Calculated properties

Q: What does MS2 give for CuAu-I ordered InGaAs2 in P-4m2?
A: The unit cell volume is 101.4 Å³ and the number of formula units Z is 1.

Task: estimate the r²SCAN result for Ta6CN2 in P-31m, #162.
Answer: unit cell volume (9 atoms) 121.0 Å³

Task: estimate the SevenNet-l3i5 (machine-learned potential) result for MoRu3Si4 in R3, #146.
Answer: unit cell volume (hexagonal axes, 24 atoms) 326.5 Å³

Q: What does r2SCAN+rVV10 give for YAsOCl in P-3m1, #164?
A: The unit cell volume is 170.0 Å³ and the number of atoms in the cell is 8.